Simulation summary

Compound, Symmetry, Method, ΔSO [eV], Valence-band spin splitting Δv [meV], Spin-splitting coefficient αVB [eV Å], Conduction-band spin splitting [meV], Coefficient α of the linear-in-k spin splitting in the conduction band [eV Å]
spinel MgSc2Se4, Fd-3m, r²SCAN with spin–orbit coupling, 0.41, 0.00, 0.00, 0.00, 0.00
Tl₄Pa₃NbO₁₂, "Im-3m, cubic", r²SCAN with spin–orbit coupling, 0.042, 0.00, 0.00, 0.00, 0.00
vacancy-ordered double perovskite Rb2SnBr6, Fm-3m, r²SCAN with spin–orbit coupling, 0.32, 0.00, 0.00, 0.00, 0.00
KAcTe₂, "R-3m, rhombohedral", r²SCAN with spin–orbit coupling, 0.86, 0.00, 0.00, 0.00, 0.00